DFT results

| Crystal | Symmetry | Theory | Remark | Result |
|---|---|---|---|---|
| Hg4Se3Te | Cm | optB88-vdW | - | volume of the conventional unit cell 521.8 Å³; number of formula units Z 2 |
| GaBr2 | R3c | r2SCAN+rVV10 | - | volume of the conventional unit cell (hexagonal axes, 108 atoms) 3330 Å³ |
| RuLaBa2S5O | I4mm, tetragonal | SevenNet-l3i5 (machine-learned potential) | not the ground state | volume of the conventional unit cell (20 atoms) 486.7 Å³ |
| GaAl2P2As | Imm2, orthorhombic | PET-OMat-S (machine-learned potential) | - | volume of the conventional unit cell (12 atoms) 260.9 Å³ |